{"compound": "CuAu-ordered Ga0.5Al0.5As", "space_group": "P-4m2, #115", "system": "carriers: both", "method": "PBEsol, with HSE06's band energies", "hole transport relaxation time τ_h [fs]": 76, "magnitude of the Seebeck coefficient at a hole concentration of 10¹⁸ cm⁻³ in that model [μV K⁻¹]": 410, "acoustic-phonon contribution to the hole resistivity, to the nearest 5% [%]": 20, "density of states effective mass m*_d of holes from HSE06 bands [m_e]": 0.59, "ambipolar mobility [cm²/(V s)]": 451}
{"compound": "lanthanum copper germanide La2Cu2Ge", "space_group": "C2/m, #12", "method": "r²SCAN", "bulk modulus (K) [GPa]": 54.6}
{"compound": "KMnCl2F", "space_group": "P4/mmm", "method": "r2SCAN+U", "remark": "has imaginary modes; without LO-TO splitting", "top zone-centre optical mode [cm⁻¹]": 449}
{"compound": "PdRb4As2S8", "space_group": "P-1, #2", "method": "r2SCAN+rVV10", "elastic modulus c24 [GPa]": -0.7, "elastic modulus c25 [GPa]": 2.0, "elastic modulus c26 [GPa]": -1.7, "elastic modulus c34 [GPa]": -3.9, "elastic modulus c35 [GPa]": 6.6, "elastic modulus c36 [GPa]": 1.1}
{"compound": "zirconium nickel germanide ZrNiGe", "space_group": "Pnma, #62", "method": "r²SCAN", "modulus of elasticity in shear [GPa]": 90, "elastic modulus (E) [GPa]": 228}
{"compound": "C18H13Br2Cl", "space_group": "C2, #5", "method": "r2SCAN+rVV10", "average C Bader charge [e]": -0.02, "average H Bader charge [e]": 0.07, "average Br Bader charge [e]": -0.18, "average Cl Bader charge [e]": -0.25}
{"compound": "ordered In0.25Al0.75P0.75Sb0.25", "space_group": "Pmm2, #25", "system": "uniaxially strained by -1% along [001]", "method": "rSCAN", "calculated E_gap [eV]": 1.24}
{"compound": "thorium vanadium oxide ThV2O6", "space_group": "C2/m, #12", "method": "r2SCAN+U", "effective DOS N_v (T = 300 K) [per cm³]": 4.4e+19, "VB1–VB2 splitting in the spin channel of the VBM [eV]": 0.15, "energy offset to the valence-band maximum of the other spin channel [eV]": 1.68}